| Compound | Space group | Functional | Bulk modulus B0 [GPa] |
|---|---|---|---|
| monoclinic Fe2PdO5 | C2/c | r2SCAN+U | 198 |
| Sr2Pd6Sb | C2/m | r²SCAN | 97 |
| ZnHfF6 | R-3 | r²SCAN | 13 |
| Pb6ZrO8 | I4/mmm | r²SCAN | 32 |
| triclinic MnFe3Sb2(PO4)6 | P1 | r2SCAN+U | 52 |
| ScZr2NiCu2Ga3 | Amm2 | r²SCAN | 131 |
| orthorhombic La2SnAs | Cmcm | r²SCAN | 62 |
| monoclinic Ca3Al4Si2 | C2/m | r²SCAN | 53 |
| trigonal NbSeS | P-3m1 | r2SCAN+rVV10 | 48 |
| monoclinic Sr2MgGa2 | C2/m | r²SCAN | 32 |
| tetragonal HfNiIr2 | P4/mmm | r²SCAN | 262 |
| Ba3Ir2NbO9 | P63/mmc | r²SCAN | 155 |
| trigonal BaMgAsH | P3m1 | r²SCAN | 41 |
| tetragonal RhPdP | P4/nmm | HSE06 | 191 |
| monoclinic La7Pt5 | C2/m | r²SCAN | 58 |
| Ti3Co2Cu2 | I4/mmm | MACE-MPA-0 (machine-learned potential) | 154 |